Simulation summary

compound, space group, system, method, remark, result, expt.
trigonal Ba₂Co₂F₁₁, P3₂, -, r2SCAN+U, -, formation energy -2.80 eV per atom, -
rhombohedral HfBiTe, R3̄m, "2D form, 2 ML", r2SCAN+D3(BJ), -, mean distance to the nearest neighbour 2.907 Å; height between the outermost atoms 11.26 Å; mean spacing of the layers 7.391 Å, -
monoclinic RaPd₃P₂, C2/m, -, HSE06 with spin-orbit coupling, -, calculated band gap 0.00 eV, -
rhombohedral Hf₂VMo₂, R3̄m, "ε_[112̄0] = +2.4%, uniaxial", HSE06, -, lowest optical phonon at the zone centre (negative if imaginary) 115.6 cm⁻¹, -
Hf2Pt2AlSb, I-42d, -, HSE06, -, calculated band gap 1.35 eV, -
tetragonal TaMoIr₂, P4/mmm, -, r2SCAN, -, reflectance (450 nm) 54 %; reflectance (550 nm) 55 %; reflectance (633 nm) 53 %; reflectance (650 nm) 52 %, -
orthorhombic UCoSi₂, Cmcm, -, r2SCAN, -, nearest neighbours (Co–Si) 2.23 Å; nearest neighbours (U–Si) 3.00 Å, -
triclinic BGGSe, P1, -, r2SCAN+rVV10 and r2SCAN, -, largest shear thickness coupling k2 7.4 %; largest clamped film e31f 0.45 C/m²; largest harvesting figure 1.6 GPa, -
rhombohedral CaIn₂Sb₂, R3̄m, -, r2SCAN+rVV10, -, colour CIELAB (L*) 73; colour CIELAB (a*) -3; colour CIELAB (b*) -2; colour CIELAB (C*) 3, -
monoclinic Ni₂BiPO₇, Cm, in the Ni₂VPO₇ lattice, PBEsol+U, -, net magnetic moment 0.36 μB per atom, -
rhombohedral NiGe(BO₃)₂, R3̄, -, r2SCAN+U, -, isochoric specific heat at 298 K 0.595 J/(g K), -
2H-ScCuO₂, -, "ε_[0001] = +1%, uniaxial", PBEsol, -, lowest optical phonon at the zone centre (negative if imaginary) 55.01 cm⁻¹; mean electronic relative permittivity 6.108; long-wavelength refractive index (mean over directions) 2.471; birefringence (extraordinary less ordinary index) -0.157, -
monoclinic C₄H₁₀CuIN₂, C2/m, electron carriers, HSE06 with spin–orbit coupling, -, highest power factor over relaxation time (300 K) 3.8 ×10¹⁰ W/(m K² s); highest power factor over relaxation time (600 K) 10 ×10¹⁰ W/(m K² s); highest power factor over relaxation time (900 K) 19 ×10¹⁰ W/(m K² s), -
monoclinic SrFeF₅, C2/c, -, r2SCAN+U, -, mean Bader basin volume (Sr) 17.0 Å³; mean Bader basin volume (Fe) 7.3 Å³; mean Bader basin volume (F) 16.9 Å³, -
orthorhombic AuScO₃, Cmmm, -, r2SCAN, -, electron Frohlich coupling 3.49; electron polaron binding 200 meV; electron polaron mass 9.6 m_e; hole Frohlich coupling 2.42; hole polaron binding 138 meV; hole polaron mass 3.7 m_e, -
trigonal CrAmTeO₆, P3̄1c, -, r2SCAN+U shifted to the HSE06 gap, -, refractive index at long wavelengths 1.94; electronic permittivity 3.78; refractive index at 589 nm 1.98; birefringence at long wavelengths 0.041; birefringence at 589 nm 0.043; Abbe number 34, -
Ni(001) on C(110) (diamond structure), -, -, r2SCAN+rVV10, this method failed its lab check, work of separation 5.17 J/m²; work of adhesion (at most twice the metal's surface energy) 5.17 J/m²; contact angle 39 degrees, "Ni on C (graphite): work of adhesion 2.63 J/m² (1823 K, liquid metal, contact angle)"
triclinic Ca₂(SO₃)(SO₄), P1̄, hole transport, r2SCAN with spin–orbit coupling, "The holes are so heavy that they may hop rather than move in bands, which the calculation assumes", highest power factor over relaxation time (300 K) 5.4 ×10¹⁰ W/(m K² s); highest power factor over relaxation time (600 K) 5.9 ×10¹⁰ W/(m K² s); highest power factor over relaxation time (900 K) 5.7 ×10¹⁰ W/(m K² s), -
CS2, Pnma, -, HSE06+D3, -, mean electron effective mass 1.54 electron masses, -
monoclinic WB₂O₅, P2₁/c, -, r2SCAN+U, -, net magnetic moment 0.00 μB per atom, -
tetragonal Cs₂K₂TeO₅, P4₂/mnm, -, r2SCAN, -, electron Frohlich coupling 3.71; electron polaron binding 118 meV; electron polaron mass 1.1 m_e; hole Frohlich coupling 23.7; mean longitudinal polar phonon 30 meV, -
C2Cl4S2, P21/c, at 1.5 GPa, r2SCAN+D3(BJ), without LO-TO splitting, highest zone-center phonon frequency 841 cm⁻¹, -
tetragonal Fe₃₂AsS₃₁, P4mm, -, r2SCAN, -, net magnetic moment 0.02 μB per atom, -
orthorhombic Ti₅Co₂AuC₅, Pmma, "double counting: fixed, bands: pbesol, kelvin: 600", "PBEsol+DMFT at 600 K with a fixed double counting, paramagnetic", -, "paramagnet's gap by DMFT 0.0 eV; mass enhancement by DMFT 2.04; electronic heat capacity coefficient γ by DMFT, per formula unit 50.9 mJ/(mol K²); paramagnet's largest lasting local moment along one axis by DMFT 0.76 μB; largest instantaneous local moment along one axis by DMFT 1.58 μB", -
orthorhombic gallium(III) arsenate, C222₁, at a temperature of 600 K, r2SCAN, -, median speed (heat carriers) 2.4 km/s, -
Sr2Au3Zn5, Ibam, -, r2SCAN, -, density 8.68 g/cm³; energy above competing phases 17 meV/atom; cohesive energy 2.61 eV/atom; states at Fermi level 0.43 per eV per atom, -
tetragonal Co₂Ni₉As, P4/mmm, (001)-plane biaxial strain: -2.4%, PBEsol, -, "density of states within about 0.4 eV of the Fermi level 1.258 states/eV per atom; spin polarisation near the Fermi level -56.98 %; largest spin moment on one atom 1.687 μB; energy relative to the unstrained cell 12.45 meV/atom; mean in-plane stress, positive in tension -8.235 GPa", -
hexagonal zirconium thallium carbide, P6₃/mmc, -, HSE06 with spin–orbit coupling, -, undoped Seebeck coefficient with scattering by density of states (300 K) -17 μV/K; undoped Seebeck coefficient with scattering by density of states (600 K) -22 μV/K; undoped Seebeck coefficient with scattering by density of states (900 K) -22 μV/K, -
MgCuAs, Pnma, -, r2SCAN, -, calculated band gap 0.25 eV, -
cubic RbZn₁₃, Fm3̄c, -, r2SCAN, -, plasma frequency 3.52 eV; rms Fermi velocity 7.61 ×10⁵ m/s; resistivity times mean free path 31.1 ×10⁻¹⁶ Ω m², -
marcasite lithium superoxide, -, -, r2SCAN, -, quadrupole coupling size (O) 15.5 MHz; highest NQR line (O) 4.21 MHz, -
CaMn₀.₂₅Ti₀.₇₅O₃, Pnma, random solid solution, r2SCAN+U, -, mean sizes of spin moments in atomic spheres (Mn) 2.57 μB, -